Calculations on CsCrCl3 (C2/c) (at 300 K) with r2SCAN+U+rVV10 yield a frequency below which heat is carried in 100 nm grains (50%) of 40 cm-1 and a frequency below which heat is carried in 100 nm grains (90%) of 128 cm-1.
With r2SCAN+rVV10, we obtain for In4GeSb2Te (I-42m, #121) (T/K = 600) a frequency below which heat is carried in 100 nm grains (50%) of 36 cm-1 and a frequency below which heat is carried in 100 nm grains (90%) of 87 cm-1.
With r2SCAN+rVV10, we obtain for copper chromium thiophosphate (P2_1/c, #14) (T/K = 600) a frequency below which heat is carried in 100 nm grains (50%) of 62 cm-1 and a frequency below which heat is carried in 100 nm grains (90%) of 125 cm-1.
Calculations on K3HoSi2O7 (P6_3/mcm, #193) (T/K = 300) with r2SCAN yield a frequency below which heat is carried in 100 nm grains (50%) of 52 cm-1 and a frequency below which heat is carried in 100 nm grains (90%) of 291 cm-1.
With r2SCAN+rVV10, we obtain for CdIn2SiAs4 (I-42m, #121) (T/K = 300) a frequency below which heat is carried in 100 nm grains (50%) of 50 cm-1 and a frequency below which heat is carried in 100 nm grains (90%) of 111 cm-1.
Calculations on beta-chromic arsenate (T/K = 300) with r2SCAN+U yield a frequency below which heat is carried in 100 nm grains (50%) of 106 cm-1 and a frequency below which heat is carried in 100 nm grains (90%) of 239 cm-1.
With r2SCAN, we obtain for RhSbS3 (Pnma, #62) (T/K = 600) a frequency below which heat is carried in 100 nm grains (50%) of 83 cm-1 and a frequency below which heat is carried in 100 nm grains (90%) of 176 cm-1.
With r2SCAN, we obtain for K5La4Si4O16F (I-4, #82) (T/K = 600) a frequency below which heat is carried in 100 nm grains (50%) of 53 cm-1 and a frequency below which heat is carried in 100 nm grains (90%) of 221 cm-1.
Calculations on GdTa7O19 (P-6c2, #188) (T/K = 300) with r2SCAN yield a frequency below which heat is carried in 100 nm grains (50%) of 71 cm-1 and a frequency below which heat is carried in 100 nm grains (90%) of 268 cm-1.
With r2SCAN+U, we obtain for olivine MgFeSiO4 (T/K = 300) a frequency below which heat is carried in 100 nm grains (50%) of 99 cm-1 and a frequency below which heat is carried in 100 nm grains (90%) of 259 cm-1.
Calculations on BaMn2AsP (I4mm, #107) (T/K = 600) with r2SCAN yield a frequency below which heat is carried in 100 nm grains (50%) of 65 cm-1 and a frequency below which heat is carried in 100 nm grains (90%) of 158 cm-1.
With r2SCAN+U, we obtain for Ca2NiMnO6 (P312, #149) (T/K = 600) a frequency below which heat is carried in 100 nm grains (50%) of 119 cm-1 and a frequency below which heat is carried in 100 nm grains (90%) of 334 cm-1.
With r2SCAN, we obtain for BeP2 (P21/c) (at 600 K) a frequency below which heat is carried in 100 nm grains (50%) of 127 cm-1 and a frequency below which heat is carried in 100 nm grains (90%) of 239 cm-1.
Calculations on AgMn2InS4 (I-42m, #121) (T/K = 300) with r2SCAN yield a frequency below which heat is carried in 100 nm grains (50%) of 46 cm-1 and a frequency below which heat is carried in 100 nm grains (90%) of 126 cm-1.
With r2SCAN, we obtain for IrIn3 (Pnma, #62) (T/K = 600) a frequency below which heat is carried in 100 nm grains (50%) of 42 cm-1 and a frequency below which heat is carried in 100 nm grains (90%) of 105 cm-1.
With r2SCAN+U, we obtain for Ca3NiMnO6 (R-3c, #167) (T/K = 300) a frequency below which heat is carried in 100 nm grains (50%) of 99 cm-1 and a frequency below which heat is carried in 100 nm grains (90%) of 271 cm-1.
Calculations on Al4SiO8 (C2/m, #12) (T/K = 300) with r2SCAN yield a frequency below which heat is carried in 100 nm grains (50%) of 196 cm-1 and a frequency below which heat is carried in 100 nm grains (90%) of 381 cm-1.
Calculations on RbCr(SO4)2 (P-3, #147) (T/K = 300) with r2SCAN+U yield a frequency below which heat is carried in 100 nm grains (90%) of 349 cm-1.
With r2SCAN, we obtain for half-Heusler GdPtSb (T/K = 300) a frequency below which heat is carried in 100 nm grains (50%) of 67 cm-1 and a frequency below which heat is carried in 100 nm grains (90%) of 144 cm-1.
With r2SCAN, we obtain for SrCaGaGeN (P2_1/m, #11) (T/K = 300) a frequency below which heat is carried in 100 nm grains (50%) of 64 cm-1 and a frequency below which heat is carried in 100 nm grains (90%) of 127 cm-1.
With r2SCAN, we obtain for Cd2OS (I-42d, #122) (T/K = 300) a frequency below which heat is carried in 100 nm grains (50%) of 51 cm-1 and a frequency below which heat is carried in 100 nm grains (90%) of 116 cm-1.
With r2SCAN, we obtain for Ga3O3(AsO4) (R3m) (at 300 K) a frequency below which heat is carried in 100 nm grains (50%) of 81 cm-1 and a frequency below which heat is carried in 100 nm grains (90%) of 216 cm-1.
Calculations on IrAsS (Pca2_1, #29) (T/K = 300) with r2SCAN yield a frequency below which heat is carried in 100 nm grains (50%) of 98 cm-1 and a frequency below which heat is carried in 100 nm grains (90%) of 162 cm-1.
Calculations on V5S6 (P-31c, #163) (T/K = 300) with r2SCAN yield a frequency below which heat is carried in 100 nm grains (50%) of 95 cm-1 and a frequency below which heat is carried in 100 nm grains (90%) of 182 cm-1.